DFT results

PET-OMAD-S (machine-learned potential) gives ZnScS$_2$ [R$\bar{3}$m] an energy of formation of -1.20 eV/atom.

DFT-HSE06 predicts that CuZn$_3$Te$_4$ [P$\bar{4}$3m] (under biaxial strain of +2% in the (110) plane, other dimensions fixed) has an energy relative to the unstrained cell of 7.312 meV/atom and a mean in-plane stress, positive in tension of 1.958 GPa.

DFT-r2SCAN gives ordered CdS$_{0.2}$Se$_{0.6}$Te$_{0.2}$ [R3m] (at 2 GPa) a computed band gap of 0.46 eV.

r²SCAN+rVV10 gives ZnO(11$\bar{2}$0) with a Rh(111) overlayer (remark: this method failed a lab check: a work of adhesion's change between two substrates) a work of separation of 1.73 J/m², a work of adhesion (at most twice the metal's surface energy) of 1.73 J/m² and a contact angle of 111 degrees.